Simulation summary

Compound & Space group & System & Functional & Remark & Result \\
\hline
Ca$_{3}$LaGa$_{4}$ & P4/mmm, #123 & - & DFT-r2SCAN & - & per-atom electron population of the occupied La(5d) states 2.4; occupied La 5d band centre relative to E$_{F}$ -2.27 eV; per-atom electron population of the occupied La(4f) states 0.2; occupied La 4f band centre relative to E$_{F}$ -0.97 eV; per-atom electron population of the occupied Ga(4s) states 1.5; occupied Ga 4s band centre relative to E$_{F}$ -5.95 eV \\
Na$_{3}$Gd(BO$_{3}$)$_{2}$ & P2$_{1}$/c, #14 & - & DFT-r2SCAN & - & root-mean-square displacement of Na along one axis at 0 K 0.067 Å; root-mean-square displacement of Gd along one axis at 0 K 0.032 Å; root-mean-square displacement of B along one axis at 0 K 0.054 Å; root-mean-square displacement of O along one axis at 0 K 0.063 Å \\
BaYCuTe$_{3}$ & Cmcm, #63 & - & r²SCAN+rVV10 & - & average electron effective mass 0.51 m₀ \\
LiPdGaF6 & P-31c & - & DFT-r2SCAN & - & √⟨u_c²⟩ of Li at 298 K 0.140 Å; root-mean-square displacement of lithium perpendicular to the c axis at 298 K 0.107 Å; √⟨u_c²⟩ of Pd at 298 K 0.073 Å; root-mean-square displacement of palladium perpendicular to the c axis at 298 K 0.077 Å; √⟨u_c²⟩ of Ga at 298 K 0.082 Å; root-mean-square displacement of gallium perpendicular to the c axis at 298 K 0.075 Å \\
LiMnPaS$_{4}$ & Imma, #74 & - & r²SCAN shifted to the HSE06 gap & - & refractive index along the a axis at 589 nm 2.62; n (E ∥ b, λ = 589 nm) 2.83; refractive index along the c axis at 589 nm 2.83 \\
MnRhIr$_{2}$ & P4/mmm, #123 & - & r²SCAN + spin-orbit coupling & - & μ$_{orb}$ of Mn (spins ∥ b) 0.058 μB; μ$_{orb}$ of Ir (spins ∥ b) -0.048 μB; m$_{L}$(Ir) with spins along the c direction -0.016 μB \\
NiCO$_{3}$ & R$\bar{3}$c, #167 & - & r²SCAN+U & in its own antiferromagnetic order & net spin moment 0.0 Bohr magnetons per atom \\
AlBiTe & Cmc2$_{1}$, #36 & - & PET-OMat-S (machine-learned potential) & without LO-TO splitting & highest Γ-point phonon frequency 338 cm⁻¹ \\
MgCdZn$_{2}$Se$_{4}$ & I$\bar{4}$2m, #121 & - & r²SCAN+rVV10 & - & √⟨u_c²⟩ of Se at 298 K 0.106 Å; root-mean-square displacement of selenium perpendicular to the c axis at 298 K 0.108 Å \\
Sc$_{2}$CS & R3m, #160 & - & DFT-PBEsol & - & shear modulus (VRH average) 83.16 GPa; modulus of elasticity (Hill average) 206.2 GPa; c$_{11}$ 251.3 GPa; c$_{12}$ 77.10 GPa; c$_{13}$ 63.09 GPa; c$_{33}$ 281.1 GPa \\
Sr2BeZrS5 & Cmc21 & - & r²SCAN shifted to the HSE06 gap & - & n(0) 2.42; ε$_{∞}$ 5.83; n(589 nm) 2.63; static electronic birefringence 0.132; Δn(589 nm) 0.205; optical absorption edge at 1 μm⁻¹ (direct transitions only) 2.18 eV \\
C$_{16}$H$_{19}$I$_{3}$N$_{2}$ & C2/m, #12 & - & r²SCAN+rVV10 & - & Bader partial charge averaged over C sites 0.14 e; Bader partial charge averaged over H sites 0.06 e; Bader partial charge averaged over N sites -1.29 e; Bader partial charge averaged over I sites -0.25 e \\
Sr$_{3}$Zn$_{2}$ & R$\bar{3}$c, #167 & - & DFT-r2SCAN & - & net spin moment 0.1 Bohr magnetons per atom \\
Nb$_{3}$B$_{4}$ & Immm, #71 & dilute B-site O & DFT-r2SCAN & - & solution enthalpy at the solid solubility limit 2.56 eV; solute-induced volume change 2.7 Å³ per solute atom \\
film of trigonal CaZn$_{2}$P$_{2}$(0001) on M'-type GdTaO$_{4}$(010) & - & - & r²SCAN+rVV10 with HSE06 band edges & 4f levels left out & valence band step from the substrate to the film 4.46 eV; conduction band step from the substrate to the film 0.351 eV \\
Pb$_{2}$GeTe$_{2}$F$_{2}$ & P$\bar{4}$m2, #115 & - & SCAN+rVV10 & - & V/N 25 Å3/atom \\